BaRuSn4 [I4/mcm] by DFT-r2SCAN -> avg. Im ε_inter for λ from 800 to 2500 nm 25
Rh3Bi2S2 [C2/m] by DFT-r2SCAN -> avg. Im ε_inter for λ from 800 to 2500 nm 28